Calculated properties

RbLiS (P4/nmm) | AMSET in r²SCAN with spin-orbit coupling | Seebeck coefficient with 10¹⁹ holes per cm³ at 300 K by AMSET: 382 μV/K